Computed values

ordered Hf0.5Zr0.5O2 (space group Pc, monoclinic), complex formed by a zirconium vacancy and silicon substituting for hafnium (VZr–SiHf), modeled as an ordered alloy by hybrid DFT (HSE06) (remark: Si_Hf–v_Zr(0) can rearrange into a lower defect; the host may rearrange around Si_Hf–v_Zr(0); Si_Hf–v_Zr can rearrange into a lower defect) -> net spin moment (charge 0) 0 μB
ordered Ba1.5Sr0.5Zn (space group P4mm, tetragonal) by r²SCAN+rVV10 -> resistivity times mean free path along worst axis 46.3 ×10⁻¹⁶ Ω m²
Cs2Te2O5 (space group Pbca, orthorhombic) by r²SCAN + SOC -> valence spin splitting 0.00 meV, valence spin splitting coefficient α 0.00 eV Å, conduction spin splitting 0.00 meV, conduction spin splitting coefficient α 0.00 eV Å
Ta2CAs (space group R3m, rhombohedral) by DFT (r2SCAN) (remark: metallic, and in good metals electrons carry most of the heat) -> electronic thermal conductivity by Wiedemann Franz at 300 K 32 W/(m K), bulk over shear modulus 1.77, longitudinal sound speed 5.57 km/s, transverse sound speed 3.16 km/s, mean sound speed 3.51 km/s, Debye temperature 433 K, minimum lattice thermal conductivity 1.1 W/(m K)
Sb2SeS2 (space group Pnma, orthorhombic), n-type conduction by HSE06 + SOC -> Seebeck coefficient at 900 K (doping 1e+18 per cm³) -325 μV/K, Seebeck coefficient at 900 K (doping 1e+19 per cm³) -480 μV/K, Seebeck coefficient at 900 K (doping 1e+20 per cm³) -294 μV/K, Seebeck coefficient at 900 K (doping 1e+21 per cm³) -100 μV/K
K2ZnV2O7 (space group C2/c, monoclinic), (130) face by r²SCAN+U -> surface energy 0.38 J/m²
MgAg4Bi (space group F-43m, cubic) by DFT (r2SCAN) -> states at Fermi level with spin-orbit coupling 0.41 per eV per atom
Li8SrCaBi4 (space group P2/m) by LDA (VWN) -> hole mass (harmonic mean over directions) 0.168 m_e